First-principles data

At the r²SCAN level, Cu3AuS2 [P1] shows a highest phonon frequency of 403 cm-1, a highest longitudinal phonon frequency at gamma of 386 cm-1, a mean phonon frequency of 170 cm-1, a Debye temperature of the mean phonon frequency of 326 K, a widest phonon gap of 57 cm-1 and a zero point energy of 31.6 meV/atom.